DFT results

Task: estimate the HSE06 result for NiSnB2O6 [R-3].
Answer: theoretical band gap 5.1 eV

Q: What does HSE06 give for Al2CaSr5O8F2 [Fmm2]?
A: The theoretical band gap is 6.0 eV.